Calculated properties

Within revTPSS, zinc-blende Si₀.₅Ge₀.₅ is found to have a cell volume V of 172.3 Å³, a number of atoms in the cell of 8 and a volume per atom of 21.54 Å³.

tetragonal Pd₂Mg₃Te (I4/mmm, No. 139) was studied in DFT (r2SCAN), where its cell volume V equals 505.0 Å³ and its number of formula units Z equals 4.

tetragonal MoW₂HfN₂ (P4mm, No. 99) was studied in SevenNet-0 (machine-learned potential), where its cell volume V equals 75.90 Å³ and its number of atoms in the cell equals 6.

CoNi3GeSi3 (Pm) was studied in DFT (PBEsol), where its cell volume V (Z = 1) equals 96.22 Å³.

Within PET-OMat-S (machine-learned potential), orthorhombic Ti₂V₂Si₃Hf (Pmmm, No. 47) is found to have a cell volume V of 119.1 Å³ and a number of atoms in the cell of 8.

Within DFT (r2SCAN), orthorhombic VTiB₃ (Pmma, No. 51) is found to have a cell volume V (Z = 4) of 173.8 Å³.

Within DFT (r2SCAN), monoclinic AgKO₂ (C2/c, No. 15) is found to have a cell volume V (16 atoms) of 314.4 Å³.

InGaAlSb3 (P3m1) was studied in DFT-LDA, where its cell volume V (Z = 1) equals 179.6 Å³.

Within r2SCAN+rVV10, rhombohedral ZnCdTeSe (R3m, No. 160) is found to have a cell volume V (hexagonal axes) of 338.9 Å³ and a number of atoms in the cell of 12.

Within r2SCAN+rVV10, monoclinic EuI₂ is found to have a cell volume V of 477.8 Å³ and a number of atoms in the cell of 12.

tetragonal GaIn₂PtZr₄ (P4mm, No. 99) was studied in DFT (r2SCAN), where its cell volume V equals 161.3 Å³, its number of formula units Z equals 1 and its volume per atom equals 20.16 Å³.

cubic AlMo₂Ru (Fm3̄m, No. 225) was studied in DFT (r2SCAN), where its cell volume V (Z = 4) equals 238.2 Å³.

orthorhombic SrBa₃SSe₃ (Pmmm, No. 47) was studied in PET-MAD-S 1.6 (machine-learned potential), where its cell volume V equals 273.6 Å³ and its number of formula units Z equals 1.

tetragonal Ag₄Mg₂Sr (I4/mmm, No. 139) was studied in r2SCAN+rVV10, where its cell volume V (Z = 2) equals 292.9 Å³.

KLi2NiO2 (I4/mmm) was studied in HISS, where its cell volume V (12 atoms) equals 153.5 Å³.

Within RPBE, KHF2 (I4/mcm) is found to have a cell volume V (Z = 4) of 252.3 Å³.

tetragonal ZnCdSiGeAs₄ (I4̄, No. 82) was studied in PET-OMat-S (machine-learned potential), where its cell volume V equals 387.7 Å³ and its number of formula units Z equals 2.

orthorhombic ZrSi₃O₈ (C222, No. 21) was studied in SevenNet-l3i5+D3(BJ) (machine-learned potential), where its cell volume V (Z = 2) equals 240.9 Å³.

Cs2KCoCl6 (Fm-3m) was studied in DFT (PBE), where its cell volume V equals 1210 Å³ and its number of atoms in the cell equals 40.

Within DFT (r2SCAN), orthorhombic WZrHf₂N₄ (Pmm2, No. 25) is found to have a cell volume V of 89.96 Å³ and a number of atoms in the cell of 8.

Within DFT (r2SCAN), NiZn7 (Fm-3m) is found to have a cell volume V of 423.4 Å³ and a number of formula units Z of 4.

Within SevenNet-0 (machine-learned potential), MgCd4HgSe3S3 (Cm) is found to have a cell volume V (24 atoms) of 665.0 Å³.

cubic Hf₄BN₃ (Pm3̄m, No. 221) was studied in LAK, where its cell volume V equals 98.35 Å³ and its number of formula units Z equals 1.

Within DFT (PBEsol), orthorhombic SnSi₂O₆ (C222, No. 21) is found to have a cell volume V (Z = 2) of 294.2 Å³.

Within DFT (r2SCAN), tetragonal Fe₂ZrSc (P4/mmm, No. 123) is found to have a cell volume V (Z = 1) of 68.28 Å³.

tetragonal BiGaPd₂Hf₂ (P4̄m2, No. 115) was studied in DFT (PBEsol), where its cell volume V (6 atoms) equals 121.5 Å³.

Within PET-OMAD-S (machine-learned potential), Al3BAs4 (P-43m) is found to have a cell volume V (Z = 1) of 163.2 Å³.

Within EAM (force field), rhombohedral NiFe (R3̄m, No. 166) is found to have a cell volume V (hexagonal axes) of 63.69 Å³, a number of atoms in the cell of 6 and a volume per atom of 10.62 Å³.

Within DFT (r2SCAN), rhombohedral V₃Ta₂Ge (R3̄m, No. 166) is found to have a cell volume V (hexagonal axes, 18 atoms) of 269.0 Å³.

rhombohedral InHCl₂ (R3̄m, No. 166) was studied in BEEF-vdW, where its cell volume V (hexagonal axes) equals 418.0 Å³ and its number of atoms in the cell equals 12.

tetragonal AlNiRuTi (P4mm, No. 99) was studied in WC, where its cell volume V equals 52.90 Å³ and its number of formula units Z equals 1.

Be8HfTa3 (Fmmm) was studied in HISS, where its cell volume V (Z = 4) equals 558.5 Å³.